First-principles data

r2SCAN with HSE06 band edges predicts that N on As's site in TaRuAs [F-43m] (remark: further charges may be stable) has a trap level Et − Ev (−2/−3) of 1.14 eV, a trap depth Ec − Et (−2/−3) of 0.19 eV, a trap level Et − Ev (−3/−4) of 1.20 eV and a trap depth Ec − Et (−3/−4) of 0.13 eV.
r2SCAN+rVV10 predicts that BiSb5 [Cc] has a formation energy of 0.00 eV/atom.
r2SCAN+rVV10 gives Ba3La3YTe8 [R-3m] a volume-specific absorption cross-section σ_abs/V of a small sphere in H₂O (400–700 nm) of 3.6 μm²/μm³ and a volume-specific absorption cross-section σ_abs/V of a small sphere in H₂O (700–1350 nm) of 6.8 μm²/μm³.
r2SCAN+rVV10 predicts that the neutral V_Sb defect in Sr3AlSb3 [Cmce] (8f (0, 0.21, 0.39), under antimony-rich growth conditions) has an unrelaxed defect formation energy of 3.31 eV.
r2SCAN+U predicts that RbCeBe2Cl8 [R-3] has a VB1–VB2 splitting in the spin channel of the VBM of 0.75 eV and a magnitude of the VBM offset between spin channels of 0.76 eV.
r2SCAN+rVV10 gives CsSmS2 [R-3m] a volume of 29.9 Å^3/atom.
HSE06 gives Cd4HgZnTe6 [P3m1] a volume of 34.3 Å^3/atom.
r2SCAN+rVV10 gives wurtzite InSb (T = 300 K) a κL of 11 W/mK, a phonon thermal conductivity of the isotopically pure crystal of 11 W/mK, a lattice contribution to the thermal conductivity with 100 nm grains of 4.9 W/mK, a lattice thermal diffusivity of 9.9 mm²/s, a constant-volume heat capacity of 1.16 MJ/(m³ K) and a heat-capacity-weighted anharmonic linewidth (% of frequency) of 1.2. As measured, InSb (F-43m) has a thermal conductivity of 0.18 W/(cm K) (300 K).